Calculated properties

At the r2SCAN meta-GGA level, CaPt2Zn2 [I4/mmm] shows a cell volume V (Z = 4) of 366.8 Å³ and a volume per atom of 18.34 Å³. At the r2SCAN meta-GGA level, HfSi5Ge6 [C2] shows a cell volume V (24 atoms) of 542.6 Å³. According to DFT (PBE), BNNiSc [P4/nmm] has a cell volume V of 81.68 Å³, a number of formula units Z of 2 and a volume per atom of 10.21 Å³. According to SevenNet-0 (machine-learned potential), B4InN5 [Imm2] has a cell volume V (Z = 2) of 148.2 Å³. At the r2SCAN meta-GGA level, PTa2Zr [Cmcm] shows a cell volume V of 279.4 Å³ and a number of formula units Z of 4. According to r2SCAN+U, C2Ge3Ni2O12 [C2/m] has a cell volume V of 400.1 Å³ and a number of formula units Z of 2. According to r2SCAN+U, HNiO2 [P21] has a cell volume V of 66.72 Å³, a number of formula units Z of 2 and a volume per atom of 8.340 Å³. According to r2SCAN meta-GGA, N3Na [R-3m] has a cell volume V (hexagonal axes) of 170.2 Å³ and a number of atoms in the cell of 12. At the PBEsol+D3(BJ) level, GeO8Se2 [C2/m] shows a cell volume V of 304.3 Å³, a number of formula units Z of 2 and a volume per atom of 13.83 Å³. According to DFT (PBEsol), NiSi2Ti [Pmn21] has a cell volume V of 101.5 Å³ and a number of formula units Z of 2. At the DFT-LDA level, Ag3Al4 [R-3m] shows a cell volume V (hexagonal axes) of 332.0 Å³, a number of formula units Z of 3 and a volume per atom of 15.81 Å³. At the r2SCAN+rVV10 level, PbSe2Zn [P3m1] shows a cell volume V (Z = 1) of 116.9 Å³ and a volume per atom of 29.21 Å³.